Crystal	Symmetry	Method	μ₀M_spin [T]
Sc5Co4Pt	P4/mmm	r2SCAN + SOC	0.09
CaLaNi17 intermetallic	#160	r2SCAN + SOC	0.47
Cs2VO(P2O7)	#62	r2SCAN + SOC	0.05
FeNi3Pt12 intermetallic	#123	r2SCAN + SOC	0.50